DFT results

Q: What does revPBE+D3 give for zinc-blende CdS (space group F$\bar{4}$3m)?
A: The cell volume V (Z = 4) is 196.9 Å³.

Task: estimate the PBE result for Pb8Cd2S5Te5 (space group Cm).
Answer: cell volume V 1249 Å³ and number of formula units Z 2

Q: What does r2SCAN give for Cs₂ThF₆ (space group #225)?
A: The volume of the unit cell (Z = 4) is 870.1 Å³.

Q: What does r2SCAN+D3(BJ) give for TiTeSe$_{2}$ (space group Pm)?
A: The cell volume V (8 atoms) is 185.6 Å³ and the volume per atom is 23.20 Å³.

Q: What does PET-OMat-S (machine-learned potential) give for MoCrBi4 (space group C2)?
A: The volume of the conventional unit cell (Z = 2) is 321.7 Å³.

Task: estimate the EAM (force field) result for Ta4W (space group I4/m).
Answer: unit cell volume 175.1 Å³ and number of atoms in the cell 10

Q: What does optB88-vdW give for Na2SnCl6 (space group Fm-3m)?
A: The cell volume V (Z = 4) is 961.3 Å³.

Q: What does MACE-MPA-0 (machine-learned potential) give for HfSe2 (space group P21/c)?
A: The conventional cell volume is 275.5 Å³, the number of formula units Z is 4 and the volume per atom is 22.96 Å³.

Task: estimate the r2SCAN+U result for CuFeO(PO$_{4}$) (space group Pnma).
Answer: cell volume V (32 atoms) 347.2 Å³

Q: What does PET-MAD-S 1.6 (machine-learned potential) give for ZrTiSi (space group P$\bar{6}$2m)?
A: The unit cell volume is 160.4 Å³ and the number of atoms in the cell is 9.

Q: What does r2SCAN+U give for MnPd$_{3}$O$_{6}$ (space group P2/m)?
A: The cell volume V (Z = 1) is 108.0 Å³ and the volume per atom is 10.80 Å³.

Q: What does PET-OMat-S (machine-learned potential) give for Fe$_{2}$Co$_{3}$Ga (space group P4/mmm)?
A: The conventional cell volume is 70.05 Å³ and the number of formula units Z is 1.

Task: estimate the B3PW91 result for Hg2SSe (space group P-4m2).
Answer: unit-cell volume 112.5 Å³ and number of formula units Z 1

Q: What does r2SCAN give for Bi$_{2}$Ge$_{2}$O$_{7}$ (space group Fd$\bar{3}$m)?
A: The unit-cell volume (88 atoms) is 1052 Å³ and the volume per atom is 11.96 Å³.

Q: What does r2SCAN give for RbCsHg$_{2}$As$_{2}$ (space group P$\bar{3}$m1)?
A: The volume of the unit cell (6 atoms) is 202.6 Å³.

Task: estimate the r2SCAN result for Hf3Cu4As2 (space group P-62m).
Answer: cell volume (9 atoms) 137.7 Å³

Q: What does r2SCAN+D3(BJ) give for CCl$_{3}$F$_{3}$Si (space group C2/m)?
A: The volume of the conventional unit cell (32 atoms) is 662.1 Å³.

Task: estimate the HSE12 result for Y4InAl (space group P-6m2).
Answer: conventional cell volume 165.9 Å³ and number of formula units Z 1

Q: What does r2SCAN give for PbGe$_{7}$ (space group Pmm2)?
A: The volume of the conventional unit cell (Z = 1) is 199.0 Å³.

Q: What does PET-MAD-S 1.6 (machine-learned potential) give for FrAsH (space group C2/m) (remark: doubtful: it relaxed to a cell whose proportions differ from the given one's by over 8%)?
A: The cell volume V (12 atoms) is 370.7 Å³.

Task: estimate the vdW-DF3-opt2 result for Rb$_{2}$MgC$_{2}$O$_{6}$ (space group R$\bar{3}$m).
Answer: volume of the conventional unit cell (hexagonal axes) 429.0 Å³ and number of formula units Z 3

Task: estimate the EAM (force field) result for WCoPt6 (space group Fmmm).
Answer: unit cell volume 472.5 Å³ and number of formula units Z 4

Task: estimate the r2SCAN result for RaTi$_{4}$O$_{3}$N$_{3}$ (space group I4/mmm).
Answer: volume of the unit cell 525.8 Å³ and number of formula units Z 4

Task: estimate the r2SCAN+U result for Sr23Ni24VO72 (space group P1).
Answer: cell volume V (120 atoms) 1452 Å³ and volume per atom 12.10 Å³